First-principles data

According to HSE06, the (010) surface plane of SrMn2F6 [C2/m] (6.1 Å film) (remark: not the ground state) has an E_vac − E_CBM of 1.58 eV.
According to LDA, the (110) surface plane of cubic K2GeF6 (11.6 Å film) has an E_vac − E_CBM of 2.57 eV.
According to HSE06, the (101) surface plane of Cu2BeSiTe4 [I-42m] (a half-occupied layer of Be termination above Te, from the bulk band edges) has an E_vac − E_CBM of 4.37 eV.
According to HSE06, the (01-12) surface plane of Cu4SnP10 [R3m] (a half-occupied layer of CuP2 termination above Cu2P2, from the bulk band edges) has an E_vac − E_CBM of 4.78 eV.
According to HSE06, the (011) surface plane of Ba2GaSbS5 [Pnma] (BaS termination above SbS2, from the bulk band edges) has an E_vac − E_CBM of 2.08 eV.
According to HSE06, the (110) surface plane of Ge2MoO6 [C2/c] (Ge termination above 3 O, from the bulk band edges) has an E_vac − E_CBM of 4.89 eV.
According to SCAN+rVV10, the (100) surface of CdHg2STe2 [Imm2] (11.2 Å film) has an E_vac − E_CBM of 4.71 eV.
At the HSE06 level, the (001) surface plane of Sr2PdO3 [Immm] (O termination above Sr, from the bulk band edges) shows an E_vac − E_CBM of 1.83 eV.
According to r²SCAN, the (001) surface of BaGe(AsO4)2 [C2/m] (ending in half a plane of Ba over O, from the bulk band edges) has an E_vac − E_CBM of 0.63 eV.
According to r2SCAN+rVV10, the (001) surface plane of Tl2Te3 [C2/c] (Te termination above Tl, from the bulk band edges) has an E_vac − E_CBM of 3.83 eV.
According to r²SCAN, the (011) surface plane of Na2ZrGe2O7 [P-1] (O termination above Zr, from the bulk band edges) has an E_vac − E_CBM of 1.57 eV.
At the r²SCAN level, the (10-11) surface plane of Y3IrO6 [R-3] (a half-occupied layer of Ir termination above O and O, from the bulk band edges) shows an E_vac − E_CBM of 2.56 eV.
According to HSE06, the (0001) surface plane of GaRhO3 [R-3] (Ga termination above 3 O, from the bulk band edges) has an E_vac − E_CBM of 3.45 eV.
According to HSE06, the (101) surface of Gd2Mo3O12 [P-421m] (ending in O over O and O, from the bulk band edges) has an E_vac − E_CBM of 3.34 eV.
At the r²SCAN level, the (010) surface plane of AgInSeTe [Cc] (8.8 Å film) shows an E_vac − E_CBM of 4.23 eV.
According to HSE06, the (001) surface of Zn2TiO4 [Imma] (ending in Ti2O4 over Zn, from the bulk band edges) has an E_vac − E_CBM of 3.88 eV.
At the HSE06 level, the (010) surface of SrCrF6 [C2/m] (ending in 2 F over SrCrF2, from the bulk band edges) shows an E_vac − E_CBM of 6.73 eV.
According to r²SCAN, the (20-1) surface plane of Ba2Cd(BO3)2 [C2/m] (O termination above B, from the bulk band edges) has an E_vac − E_CBM of 2.27 eV.
At the TM level, the (001) surface plane of SrAl2TiO6 [C2/c] (8.3 Å film) shows an E_vac − E_CBM of 3.29 eV.
According to r2SCAN+rVV10, the (100) surface plane of Ga2BN2P [Imm2] (8.0 Å film) has an E_vac − E_CBM of 3.91 eV.
According to HSE06, the (11-20) surface plane of CdAlAsSe [R3m] (CdAlAsSe termination above CdAlAsSe, from the bulk band edges) has an E_vac − E_CBM of 3.92 eV.
At the r2SCAN+rVV10 level, the (110) surface of BaSe [Pm-3m] (ending in BaSe over BaSe, from the bulk band edges) shows an E_vac − E_CBM of 2.51 eV. In the lab, BaSe (cubic, Fm-3m) shows a surface electron affinity of 0.95 eV (298 K).
According to HSE06, the (001) surface plane of B-V2O5 [C2/c] (O termination above O, from the bulk band edges) has an E_vac − E_CBM of 5.93 eV. As measured, V2O5 (Pmmn) has a surface electron affinity of 6.46 eV.
According to HSE06, the (100) surface plane of Rb2NiBr5 [I4mm] (14.9 Å film) has an E_vac − E_CBM of 5.90 eV.